{"formula": "ZnBeTe2", "sg": "Cm, No. 8", "xc": "r2SCAN+rVV10", "heat capacity C_v at 50 K [J/(mol K)]": 32.8, "heat capacity C_v at 100 K [J/(mol K)]": 58.8, "heat capacity C_v at 200 K [J/(mol K)]": 81.6, "heat capacity C_v at 298 K [J/(mol K)]": 90.0, "heat capacity C_v at 600 K [J/(mol K)]": 97.2, "heat capacity C_v at 1000 K [J/(mol K)]": 98.8}
{"formula": "Mg2Ti3", "sg": "C2/m, No. 12", "xc": "PET-OMat, harmonic, on a structure that the potential relaxed and DFT didn't", "upper edge divided by lower edge of the lowest-frequency gap in the phonon spectrum computed with a machine-learning force field (1 without a gap)": 1, "zero-point energy from a machine-learned potential [meV atom⁻¹]": 32.4, "vibrational entropy at 298 K from a machine-learning potential [J/(mol K)]": 157.5}